formula  space group  system  method  remark  result
Mg8Au3Sn2  Cmmm  -  DFT-r2SCAN  -  width of the energy range where the principal components of Re ε differ in sign 0.00 eV; avg. Im ε_inter for λ from 800 to 2500 nm 37
ZnGaON  Pca2₁  electron carriers  HSE06 with spin–orbit coupling  -  S at carrier concentration 1e+18 cm⁻³ and T = 300 K -301 μV K⁻¹; S at carrier concentration 1e+19 cm⁻³ and T = 300 K -126 μV K⁻¹; S at carrier concentration 1e+20 cm⁻³ and T = 300 K -33 μV K⁻¹
Ti₄AlN₃  P6₃/mmc  +3% equibiaxial strain in (101̄0)  LDA+U  -  energy difference ΔE with respect to the unstrained lattice 25.59 meV atom⁻¹; mean biaxial stress (tension positive) 11.97 GPa
MgInGa₁₄  Amm2  -  DFT-r2SCAN  -  real part of the dielectric function at 633 nm -48; absorptive part ε2 of the complex permittivity for 633 nm light 24
Y₂Zr₃Si₄(1 1 3̄) slab  P2₁/c  -  DFT-r2SCAN  -  E_vac − EF 3.49 eV
La₃YSc₄O₁₂  Pm  -  DFT-r2SCAN  -  bulk modulus B0 170 GPa
TiTcO₄  I4₁md  -  r2SCAN+U  -  maximum altermagnetic spin splitting 0.62 eV; average altermagnetic spin splitting 0.138 eV; E(lowest non-altermagnetic order) − E(lowest altermagnetic order) 5.5 meV per magnetic atom
BaSr₂Ti₂O₇  I4/mmm  -  DFT-r2SCAN  -  size of the Sr NMR quadrupolar coupling CQ 36.7 MHz; frequency of the uppermost Sr NQR line 6.11 MHz; electric field gradient Vzz at Ti -0.58 ×10²¹ V/m²; Ti-site field-gradient asymmetry parameter 0.00; size of the Ti NMR quadrupolar coupling CQ 3.44 MHz; frequency of the uppermost Ti NQR line 0.736 MHz
PdCuAl₂  Fm3̄m  -  DFT-r2SCAN  -  closest Cu–Al contact distance 2.60 angstrom; closest Pd–Al contact distance 2.60 angstrom
ZnTi4N3  P63/mmc  -  DFT-r2SCAN  -  EPC constant λ 0.73; proportion of the total e-ph coupling strength λ carried by the three lowest-lying branches 42 %; Tc 4.8 K; anisotropic superconducting transition temperature 7.6 K; superconducting transition temperature from the McMillan formula 5.9 K; Allen–Dynes Tc 6.1 K
B₂₀Co₁₀Fe₅₇Hf₁₃ amorphous alloy  -  -  DFT-r2SCAN  a learned potential made the glass; this method failed its lab check  lattice thermal conductivity at 300 K 0.62 W/(m·K)
a-O₀.₆₆₆₇Hf₀.₃₃₃₃  -  magnesium at an interstitial site (Mgᵢ), mean across sites  DFT-HSE06  this method missed its lab check; a learned potential made the glass; only 1 of 6 sites gave a value  Et − EV, vertical transition 0 → +1 3.06 eV; unrelaxed charge transition level, energy below E_CBM, 0 → +1 in the 0 geometry 2.55 eV
HfNb2Fe9  R-3m  -  optPBE-vdW  -  electronic density of states near the Fermi level (within about 0.4 eV) 1.252 states/eV per atom; spin polarization around the Fermi energy -11.43 %; maximum local spin moment 1.496 μB
Sc2Se3  Fddd  O on Se's site, site 16e at 0.37 0.12 0.12, in the growth that favours it most  r2SCAN with HSE06 band edges  -  defect formation enthalpy with the Fermi energy at midgap 0.91 eV
La₂Pd₂Sn  P4/mbm  -  DFT-r2SCAN  -  electric field gradient Vzz at La -3.47 ×10²¹ V/m²; La-site field-gradient asymmetry parameter 0.19; size of the La NMR quadrupolar coupling CQ 17.3 MHz; frequency of the uppermost La NQR line 3.69 MHz; electric field gradient Vzz at Pd 14.3 ×10²¹ V/m²; Pd-site field-gradient asymmetry parameter 0.32
Sr₂Pa(SH)S₄  Cmc2₁  -  DFT-r2SCAN  -  bulk modulus B0 40 GPa
Sr₂Ir₂Zn  Immm  -  DFT-r2SCAN  -  wavelength at the reflectance minimum 440 nm; reflectivity at the dip wavelength 42 %
LaY₄Sb₅  Immm  -  r2SCAN+rVV10  -  La 5d orbital occupancy per atom 2.1; La 4f orbital occupancy per atom 0.2; mean energy of the filled lanthanum 4f states measured from the Fermi level -1.43 eV; Y 4d orbital occupancy per atom 1.9; Sb 5s orbital occupancy per atom 1.5; mean energy of the filled antimony 5s states measured from the Fermi level -8.96 eV
SrPdAs  I4₁md  -  DFT-r2SCAN  -  real part of the dielectric function at 633 nm 2.1; absorptive part ε2 of the complex permittivity for 633 nm light 13
MnGeSe₃  R3̄  -  r2SCAN+rVV10  -  resistivity–mean free path product along the worst axis 47.9 ×10⁻¹⁶ Ω m²; spin polarization of the current 100 %
V₅B₂As  I4/mcm  -  DFT-r2SCAN  -  shortest B–B bond length 1.89 angstrom; closest V–B contact distance 2.22 angstrom; closest V–As contact distance 2.47 angstrom
USnS₄  C2/m  -  r2SCAN+rVV10  -  S 3p orbital occupancy per atom 4.3; mean energy of the filled sulfur 3p states measured from the valence band edge -2.62 eV
ScTe₃  Cmcm  -  vdW-DF3-opt2  -  cell volume per atom 27.8 Å^3/atom
ScZrGa3  Cmcm  -  DFT-r2SCAN  -  DOS at the Fermi level 0.45 per eV per atom